Calculated properties

rhombohedral BiAlO₃ by r2SCAN meta-GGA → unit cell volume (hexagonal axes, Z = 6) 332.7 Å³
ScBN2 (P-6m2) by r2SCAN+rVV10 → unit cell volume (4 atoms) 43.95 Å³
Cs3TaSe4 (Pnma) by r2SCAN+rVV10 → unit cell volume 1241 Å³, number of formula units Z 4
Sr₄As₂ClBr (P2/m, no. 10) by HSE06 hybrid DFT → unit cell volume 260.4 Å³, number of atoms in the cell 8, volume per atom 32.55 Å³
Nb₅CN₄ (P6̄m2, no. 187) by MACE-MPA-0 (machine-learned potential) → unit cell volume (Z = 1) 110.8 Å³, volume per atom 11.08 Å³
NiCo₂S₄ (nickel cobalt sulfide) (Fd3̄m, no. 227) by GGA-PBEsol → unit cell volume (56 atoms) 778.0 Å³
YBeSi (yttrium beryllium silicide) (I4₁md, no. 109) by r2SCAN meta-GGA → unit cell volume (Z = 4) 210.1 Å³
RbKMgF₄ (rubidium potassium magnesium fluoride) (I4mm, no. 107) by PBE0 → unit cell volume 221.6 Å³, number of formula units Z 2, volume per atom 15.83 Å³
Li₂Mg₄Si₂Te (P3̄m1, no. 164) by HSE06+D3 → unit cell volume (9 atoms) 183.7 Å³, volume per atom 20.41 Å³
Au2In7Sn (P1) by HISS → unit cell volume (Z = 1) 247.4 Å³
MgCu₅Zn₂ intermetallic (Immm, no. 71) by r2SCAN meta-GGA → unit cell volume (16 atoms) 207.5 Å³, volume per atom 12.97 Å³
MoCoRh₅Pb intermetallic (Pmmm, no. 47) by HSE06 hybrid DFT → unit cell volume 113.9 Å³, number of atoms in the cell 8, volume per atom 14.24 Å³